Computed values

Crystal	Space group	System	Method	Remark	Result
MgMoTeO6	P21212	-	r2SCAN and r2SCAN+rVV10	signs depend on the cell's orientation	electrons' part of the Pockels coefficient (r52) -1.23 pm/V; electrons' part of the Pockels coefficient (r41) -1.16 pm/V; electrons' part of the Pockels coefficient (r63) -0.91 pm/V
HfNi₄Al₃	P4/mmm	Ga-on-Al substitution (site 3 of 3), 1 in every 12 substituted	DFT-PBEsol	-	substitution energy 0.51 eV
Cu3O2F2	P21/c	-	DFT-HSE06	-	electronic permittivity 3.57; refractive index 1.89; birefringence 0.065; reflectance below the gap 0.095; electronic polarisability 8.78 Å³ per formula unit
Mg2ZrPd9	P4/mmm	-	DFT-r2SCAN	-	mean Bader basin volume (Mg) 5.5 Å³; mean Bader basin volume (Zr) 12.2 Å³; mean Bader basin volume (Pd) 18.1 Å³
SrMgAsI	R-3m	-	r2SCAN+rVV10 shifted to the HSE06 gap	-	refractive index at long wavelengths 2.34; electronic permittivity 5.50; refractive index at 589 nm 2.53; birefringence at long wavelengths 0.019; birefringence at 589 nm 0.048; onset of direct absorption at 1 per μm 3.12 eV
Ta5V5Si6	Amm2	-	DFT-r2SCAN	-	magnetisation 0.089 T; spin polarisation at Fermi level -14 %
Na3Sn	Fm-3m	-	DFT-r2SCAN	-	shear modulus 7 GPa; Young's modulus 18 GPa
Ni₂MoO₆	P1	-	r2SCAN+U	-	density 4.52 g/cm³; energy above competing phases 45 meV/atom
Th₂AmAs₃	Immm	-	r2SCAN+rVV10	-	states at the Fermi level per eV per atom of its element (Th 6d) 0.41; states at the Fermi level per eV per atom of its element (Th 5f) 0.20; states at the Fermi level per eV per atom of its element (Am 6d) 0.27; states at the Fermi level per eV per atom of its element (Am 5f) 0.53; states at the Fermi level per eV per atom of its element (As 4s) 0.002; states at the Fermi level per eV per atom of its element (As 4p) 0.080
tetragonal Y₂Ge₂O₇(100)/hexagonal SrIn₂P₂(0001) heterojunction	-	-	r2SCAN+rVV10 with HSE06 band edges	-	valence offset (film less substrate) -4.24 eV; conduction offset (film less substrate) 0.59 eV
potassium tellurite	P3̄	-	DFT-r2SCAN	-	nearest neighbours (Te–O) 1.86 Å; nearest neighbours (K–O) 2.71 Å
Si(100)/RhSi interface, with interfacial Al	-	-	r2SCAN with HSE06 band edges	this method failed its lab check	electron barrier 0.66 eV; hole barrier 0.45 eV